First-principles data

Within DFT (r2SCAN), Pd2Ag (space group I4/mmm) is found to have a bare plasma frequency ωpl of 5.78 eV, a Fermi-surface rms average of vF of 5.43 ×10⁵ m/s, a ρ0 × λ of 9.23 ×10⁻¹⁶ Ω m², a min. plasma freq. of 5.10 eV, a maximum plasma frequency of 6.09 eV and a resistivity scaling figure of merit ρλ for the best axis of 7.96 ×10⁻¹⁶ Ω m².

La2Sc2CBi2 (space group I4/mmm) was studied in r2SCAN+rVV10, where its bare plasma frequency ωpl equals 2.52 eV, its Fermi-surface rms average of vF equals 3.19 ×10⁵ m/s, its ρ0 × λ equals 27.5 ×10⁻¹⁶ Ω m², its min. plasma freq. equals 2.27 eV, its maximum plasma frequency equals 2.63 eV and its resistivity scaling figure of merit ρλ for the best axis equals 26.5 ×10⁻¹⁶ Ω m².

Mg3Ag2Zn2Ga4 (space group P-3m1) was studied in DFT (r2SCAN), where its bare plasma frequency ωpl equals 6.00 eV, its Fermi-surface rms average of vF equals 9.17 ×10⁵ m/s, its ρ0 × λ equals 13.2 ×10⁻¹⁶ Ω m², its min. plasma freq. equals 5.10 eV, its maximum plasma frequency equals 6.41 eV and its resistivity scaling figure of merit ρλ for the best axis equals 11.8 ×10⁻¹⁶ Ω m².

Within DFT (r2SCAN), Mg3Ni4Ga2 (space group C2/m) is found to have a bare plasma frequency ωpl of 4.97 eV, a Fermi-surface rms average of vF of 5.48 ×10⁵ m/s, a ρ0 × λ of 11.8 ×10⁻¹⁶ Ω m², a min. plasma freq. of 3.71 eV, a maximum plasma frequency of 6.42 eV and a resistivity scaling figure of merit ρλ for the best axis of 7.68 ×10⁻¹⁶ Ω m².

AgAuSb4 (space group P21/c) was studied in r2SCAN+rVV10, where its bare plasma frequency ωpl equals 4.53 eV, its Fermi-surface rms average of vF equals 7.07 ×10⁵ m/s, its ρ0 × λ equals 18.1 ×10⁻¹⁶ Ω m², its min. plasma freq. equals 4.44 eV, its maximum plasma frequency equals 4.66 eV and its resistivity scaling figure of merit ρλ for the best axis equals 17.1 ×10⁻¹⁶ Ω m².

Pa2CoC2 (space group I4/mmm) was studied in DFT (r2SCAN), where its bare plasma frequency ωpl equals 2.74 eV, its Fermi-surface rms average of vF equals 2.93 ×10⁵ m/s, its ρ0 × λ equals 20.8 ×10⁻¹⁶ Ω m², its min. plasma freq. equals 1.37 eV, its maximum plasma frequency equals 3.21 eV and its resistivity scaling figure of merit ρλ for the best axis equals 15.8 ×10⁻¹⁶ Ω m².

Within r2SCAN+rVV10, Bi9Sb (space group Cm) is found to have a bare plasma frequency ωpl of 1.81 eV, a Fermi-surface rms average of vF of 7.56 ×10⁵ m/s, a ρ0 × λ of 119 ×10⁻¹⁶ Ω m², a min. plasma freq. of 1.74 eV, a maximum plasma frequency of 1.87 eV and a resistivity scaling figure of merit ρλ for the best axis of 113 ×10⁻¹⁶ Ω m².

Within DFT (r2SCAN), Zr4Ti2Zn3C3 (space group C2/c) is found to have a bare plasma frequency ωpl of 2.56 eV, a Fermi-surface rms average of vF of 2.67 ×10⁵ m/s, a ρ0 × λ of 21.9 ×10⁻¹⁶ Ω m², a min. plasma freq. of 1.55 eV, a maximum plasma frequency of 3.01 eV and a resistivity scaling figure of merit ρλ for the best axis of 16.4 ×10⁻¹⁶ Ω m².

TiVAs (space group Pnma) was studied in DFT (r2SCAN), where its bare plasma frequency ωpl equals 2.57 eV, its Fermi-surface rms average of vF equals 2.87 ×10⁵ m/s, its ρ0 × λ equals 23.1 ×10⁻¹⁶ Ω m², its min. plasma freq. equals 2.33 eV, its maximum plasma frequency equals 2.69 eV and its resistivity scaling figure of merit ρλ for the best axis equals 21.1 ×10⁻¹⁶ Ω m².

Within DFT (r2SCAN), CaNi4Si2 (space group I4/mcm) is found to have a bare plasma frequency ωpl of 3.54 eV, a Fermi-surface rms average of vF of 3.75 ×10⁵ m/s, a ρ0 × λ of 15.7 ×10⁻¹⁶ Ω m², a min. plasma freq. of 3.12 eV, a maximum plasma frequency of 4.26 eV and a resistivity scaling figure of merit ρλ for the best axis of 10.9 ×10⁻¹⁶ Ω m².

Ca2MnRh4Ge3 (space group P-4m2) was studied in DFT (r2SCAN), where its bare plasma frequency ωpl equals 2.74 eV, its Fermi-surface rms average of vF equals 3.77 ×10⁵ m/s, its ρ0 × λ equals 26.8 ×10⁻¹⁶ Ω m², its min. plasma freq. equals 2.70 eV, its maximum plasma frequency equals 2.82 eV and its resistivity scaling figure of merit ρλ for the best axis equals 25.5 ×10⁻¹⁶ Ω m².

ZrPtIn2 (space group Cmcm) was studied in DFT (r2SCAN), where its bare plasma frequency ωpl equals 3.12 eV, its Fermi-surface rms average of vF equals 4.96 ×10⁵ m/s, its ρ0 × λ equals 27.7 ×10⁻¹⁶ Ω m², its min. plasma freq. equals 2.98 eV, its maximum plasma frequency equals 3.23 eV and its resistivity scaling figure of merit ρλ for the best axis equals 24.8 ×10⁻¹⁶ Ω m².

Within DFT (r2SCAN), K3Hg11 (space group Immm) is found to have a bare plasma frequency ωpl of 3.25 eV, a Fermi-surface rms average of vF of 5.95 ×10⁵ m/s, a ρ0 × λ of 30.2 ×10⁻¹⁶ Ω m², a min. plasma freq. of 2.80 eV, a maximum plasma frequency of 3.56 eV and a resistivity scaling figure of merit ρλ for the best axis of 27.0 ×10⁻¹⁶ Ω m².

RhPtCu3 (space group C2/m) was studied in DFT (r2SCAN), where its bare plasma frequency ωpl equals 4.69 eV, its Fermi-surface rms average of vF equals 4.19 ×10⁵ m/s, its ρ0 × λ equals 10.6 ×10⁻¹⁶ Ω m², its min. plasma freq. equals 3.59 eV, its maximum plasma frequency equals 5.84 eV and its resistivity scaling figure of merit ρλ for the best axis equals 7.26 ×10⁻¹⁶ Ω m².

V2CrGe6 (space group C222) was studied in DFT (r2SCAN), where its bare plasma frequency ωpl equals 2.52 eV, its Fermi-surface rms average of vF equals 3.95 ×10⁵ m/s, its ρ0 × λ equals 34.1 ×10⁻¹⁶ Ω m², its min. plasma freq. equals 2.32 eV, its maximum plasma frequency equals 2.76 eV and its resistivity scaling figure of merit ρλ for the best axis equals 32.8 ×10⁻¹⁶ Ω m².

BaCa2Ag (space group Cmcm) was studied in DFT (r2SCAN), where its bare plasma frequency ωpl equals 2.72 eV, its Fermi-surface rms average of vF equals 3.53 ×10⁵ m/s, its ρ0 × λ equals 25.0 ×10⁻¹⁶ Ω m², its min. plasma freq. equals 2.54 eV, its maximum plasma frequency equals 2.97 eV and its resistivity scaling figure of merit ρλ for the best axis equals 21.0 ×10⁻¹⁶ Ω m².